Task: estimate the linear response in LDA result for A15 Mo3Si (Pm-3n).
Answer: max. Stoner factor 0.39